First-principles data

r2SCAN gives Pt$_5$Ge$_2$ in C2/c, No. 15 a crystallographic density D$_x$ of 16.40 g cm⁻³, an E$_{compound}$ − E$_{competing}$ phases of 3 meV atom⁻¹, a cohesive energy per atom of 5.53 eV atom⁻¹ and a DOS at the Fermi level of 0.47 per eV per atom.

HSE06 with r2SCAN's spin-orbit shift predicts that WTe$_2$/WSi$_2$N$_4$ bilayer has a calculated bandgap of WSi$_2$N$_4$ of 2.730 eV and a calculated bandgap of WTe$_2$ of 1.139 eV.

HSE06 predicts that AgCNTe in Pnnm has a calculated smallest direct gap of 2.830 eV.

r2SCAN gives PtNb$_6$Ta in Amm2, No. 38 a stiffness coefficient c$_{44}$ of 51.6 GPa, a stiffness coefficient c$_{55}$ of 61.5 GPa and a stiffness coefficient c$_{66}$ of 87.5 GPa.

r2SCAN predicts that La3CuGe2 in Pnma has a Cu magnetic moment of 0.04 μ_B.

r2SCAN with hybrid band edges gives amorphous Al0.6P0.4O1.16N0.5 on 4H-SiC (remark: a learned potential made the glass; this method failed a lab check: barrier for electrons) a CBO (Al$_{0.6}$P$_{0.4}$O$_{1.16}$N$_{0.5}$ relative to 4H-SiC) of 1.893 eV.

HSE06 gives spinel Ga$_2$ZnO$_4$ ((001) biaxial strain, ε = +0.5%) (remark: doubtful) a hole effective mass (harmonic mean over directions) of 1.490 m_0.

r2SCAN predicts that Cr$_2$Ti$_3$Si$_3$ in P6$_3$/mcm, No. 193 has a maximum integrated spin magnetization within an atomic sphere of 1.24 μ_B and a total energy of the lowest non-AM ordering minus that of the lowest AM ordering of -18 meV per magnetic atom.

r2SCAN predicts that TiAlO3 in #62 (+4.5% biaxial strain parallel to (001)) has a net magnetic moment μ of 0.20 μB per atom.

r2SCAN+SOC predicts that hole transport in ZnBaP$_2$O$_7$ in P$\bar{1}$, No. 2 (remark: The holes are so heavy that they may hop rather than move in bands, which the calculation assumes) has a S (900 K, doping 1e+18 cm⁻³) of 830 uV/K, a S (900 K, doping 1e+19 cm⁻³) of 632 uV/K, a S (900 K, doping 1e+20 cm⁻³) of 434 uV/K and a S (900 K, doping 1e+21 cm⁻³) of 240 uV/K.

r2SCAN gives Pt$_4$Rh$_3$Cr$_2$ in C2/m, No. 12 a maximum integrated spin magnetization within an atomic sphere of 2.90 μ_B.

r2SCAN+U gives KFe(HPO3)2 in P63mc a ratio of bulk modulus to shear modulus of 1.81, a longitudinal speed of sound of 5.86 km/s, a transverse sound velocity of 3.31 km/s, an average sound speed v$_{avg}$ of 3.68 km/s, a T$_{Debye}$ of 471 K and a minimum phonon thermal conductivity of 1.3 W m⁻¹ K⁻¹.

r2SCAN predicts that Ru$_6$ZrSc$_5$ in Immm, No. 71 has a stiffness coefficient c$_{11}$ of 242 GPa, a stiffness coefficient c$_{12}$ of 92.7 GPa, a stiffness coefficient c$_{13}$ of 141 GPa, a stiffness coefficient c$_{22}$ of 288 GPa, a stiffness coefficient c$_{23}$ of 93.7 GPa and a stiffness coefficient c$_{33}$ of 242 GPa.

r2SCAN shifted to the HSE06 gap gives BaP2O6 in P21/c a refractive index at 589 nm nearly normal to the bc plane of 1.63, a refractive index at 5° from [001] at a wavelength of 589 nm of 1.64 and a refractive index n$_b$ at 589 nm of 1.65. In the lab, BaP2O6 (amorphous) shows a refractive index of 1.585 (at 589.3 nm, melt-quenched glass, nominal batch composition).

r2SCAN predicts that the V$_\text{Hf}$–V$_\text{O}$ complex in HfO$_2$ in Pca2$_1$, No. 29 (remark: the host may rearrange around v_Hf–v_O(+2); a lower state of v_Hf–v_O(+2) may be missing; the host may rearrange around v_Hf–v_O(+1)) has a (+/2+) double donor level above the valence band of 0.46 eV.

LDA+U predicts that Ti$_3$Sr$_2$BaO$_9$ in P4/mmm, No. 123 has a calculated bandgap of 2.12 eV.

r2SCAN gives V$_3$Ta$_3$C in Fd$\bar{3}$m, No. 227 a K$_0$ of 230 GPa.

HSE06 predicts that AlIr$_2$Mg$_2$(010) in Immm, No. 71 (film 5.6 angstroms in thickness) has a calculated bandgap of 0.00 eV.

r2SCAN+rVV10 shifted to the HSE06 gap predicts that C12H8CuIN4 in P-1 has a refractive index at 27° from [001] at a wavelength of 589 nm of 1.83, a refractive index at 589 nm for light polarized at 32° to b of 1.97 and a refractive index at 589 nm in a direction 14° from the a axis of 2.19.

r2SCAN shifted to the HSE06 gap predicts that sulvanite VCu$_3$S$_4$ has a long-wavelength limit of the optical refractive index n$_∞$ of 2.66, an optical permittivity ε$_{opt}$ of 7.08, an index of refraction at 589 nm of 3.03, a direct absorption onset at α = 1 μm⁻¹ of 2.55 eV, a calculated absorption onset energy minus bandgap of 0.51 eV and a direct absorption onset at α = 10 μm⁻¹ of 2.71 eV.

r2SCAN+rVV10 predicts that cubic SrTiO$_3$(100) with a rutile RuO$_2$(110) overlayer, lattice match 2 has a shortest interatomic distance across the interface of 1.87 angstrom and an interface dipole potential of 0.199 eV.

r2SCAN gives TiSc$_2$K$_2$S$_6$ in C2/m, No. 12 a 3p orbital population per K atom (occupied states) of 6.0, a potassium 3p band centre (filled states only, valence band top at zero) of -13.48 eV, a 3d orbital population per Sc atom (occupied states) of 1.6, a 3d orbital population per Ti atom (occupied states) of 2.5, a 3p orbital population per S atom (occupied states) of 4.9 and a sulfur 3p band centre (filled states only, valence band top at zero) of -2.16 eV.

r2SCAN gives SrBe2Si2O7 in Pmn21 an abs(C$_Q$) for Be of 0.277 MHz, a position of the highest-frequency peak in the beryllium NQR spectrum of 0.142 MHz, a main component V$_{zz}$ of the EFG tensor at Si of 2.37 ×10²¹ V/m² and a silicon electric field gradient (EFG) asymmetry parameter of 0.64.

r2SCAN+rVV10 gives BiCs$_4$SbCl$_{12}$ in I4$_1$/amd, No. 141 a Cs-projected mean phonon frequency of 55 1/cm, a Bi-projected mean phonon frequency of 90 1/cm, a Sb-projected mean phonon frequency of 173 1/cm and a Cl-projected mean phonon frequency of 153 1/cm.